Crystal; Space group; Functional; Result
trigonal Cs1 Ge1 I6 Sb1; P312, no. 149; DFT-r2SCAN; "cell volume V 456.2 Å³; number of formula units Z 1"
orthorhombic Hg2 Mg1 Se3; Cmc21, no. 36; DFT-HSE06; "conventional cell volume 681.5 Å³; number of atoms in the cell 24"
SiGe3N4O2; P1; DFT (LDA); "cell volume 128.3 Å³; number of atoms in the cell 10"
monoclinic Hf2 O8 Pb1 Sn1; C2, no. 5; rev-vdW-DF2; "volume of the unit cell (Z = 2) 281.8 Å³; volume per atom 11.74 Å³"
monoclinic Lu2 O5 Rb1 Sc1; C2/m, no. 12; r²SCAN+rVV10; "volume of the unit cell 552.2 Å³; number of formula units Z 4; volume per atom 15.34 Å³"
monoclinic Ag1 Al2 Zn1; P2/m, no. 10; DFT-r2SCAN; "unit cell volume (Z = 1) 63.76 Å³; volume per atom 15.94 Å³"
orthorhombic indium(I) iodide; Cmcm, no. 63; DFT-PBE; "cell volume (Z = 4) 313.4 Å³; volume per atom 39.17 Å³"
tetragonal Sb1 Tb1 Te1; P4/nmm, no. 129; DFT-PBE; "cell volume V 171.1 Å³; number of atoms in the cell 6"
tetragonal Pr1 Sb1 Sc1; I4/mmm, no. 139; DFT-PBEsol; "unit cell volume 319.3 Å³; number of formula units Z 4"
orthorhombic F7 Nb1 Sc1; Cmmm, no. 65; r²SCAN+rVV10; unit cell volume (36 atoms) 561.6 Å³
CGe2Si2; Imm2; r²SCAN+SOC; volume of the unit cell (Z = 4) 336.6 Å³
monoclinic Sc3 Se2 Te2; C2/m, no. 12; DFT-PBEsol; volume of the unit cell (14 atoms) 338.4 Å³
monoclinic calcium tungstate; P2/c, no. 13; r²SCAN+U; "unit cell volume 153.4 Å³; number of formula units Z 2"
rhombohedral O3 Sb1 Sc1; R3m, no. 160; DFT-r2SCAN; "unit cell volume (hexagonal axes, 15 atoms) 222.9 Å³; volume per atom 14.86 Å³"
orthorhombic Bi3 I2 O4 Tl1; Amm2, no. 38; DFT-r2SCAN; "unit cell volume 466.4 Å³; number of atoms in the cell 20"
BaCdCr2O8; I-4m2; DFT-PBEsol; "cell volume V 364.3 Å³; number of atoms in the cell 24"
hexagonal silicon carbide; P-6m2, no. 187; DFT (LDA); "cell volume V (2 atoms) 17.65 Å³; volume per atom 8.824 Å³"
rhombohedral Ga1 O2 Pd1; R-3m, no. 166; DFT-r2SCAN; "unit cell volume (hexagonal axes, Z = 3) 135.3 Å³; volume per atom 11.28 Å³"
tetragonal SrCuO2; -; DFT-PBEsol; unit cell volume (4 atoms) 51.70 Å³
full-Heusler VNi2Sn; -; DFT-r2SCAN; "cell volume V 218.0 Å³; number of formula units Z 4"
monoclinic As2 Ce3 N2; C2/m, no. 12; DFT-r2SCAN; unit-cell volume (Z = 2) 291.9 Å³
tetragonal Ge1 Nb1 Zr1; I4/mmm, no. 139; PET-OMat-S (machine-learned potential); "unit cell volume 226.2 Å³; number of atoms in the cell 12"
orthorhombic Mo3 Ti4 Zn1; Pmmm, no. 47; DFT-r2SCAN; "unit cell volume 125.2 Å³; number of atoms in the cell 8; volume per atom 15.65 Å³"
monoclinic Al1 N6 Sc5; P2/m, no. 10; DFT (LDA); volume of the unit cell (12 atoms) 125.1 Å³